DFT results

When a self-trapped hole in scheelite LuVO4 is calculated with DFT (r2SCAN), the trapping energy is 0.23 eV, the level above valence band is 0.92 eV, the distortion energy is 0.69 eV and the hopping barrier is 0.04 eV.

We ran hybrid DFT (HSE06) on a substitutional In impurity at the Mg site (In_Mg) in trigonal MgCd3S4 in #156 (1 in 4) (remark: doubtful: it includes the strain energy of another functional's geometry) and found that its substitution energy is 2.86 eV.